First-principles data

Q: What does DFT-LDA give for Pb₄TeS₃ (Pm-3m, #221) (remark: doubtful: the cell and its end members may not have kept one structure)?
A: The alloy formation enthalpy from the Fm-3m parent compounds PbTe and PbS is 72.67 meV per atom.

Q: What does GGA-PBE give for Pb₂TeS (P4/mmm, #123) (remark: doubtful: the cell and its end members may not have kept one structure)?
A: The alloy formation enthalpy from the Fm-3m parent compounds PbTe and PbS is 84.62 meV per atom.